| Formula | Theory | Remark | φ_Bp [eV] |
|---|---|---|---|
| Pm-3m HoHg(100) on Pnma Bi2S3(100) | r²SCAN+rVV10 with HSE06 band edges | this method failed a lab check: a barrier's change between two metals on one substrate; 4f levels left out | 1.86 |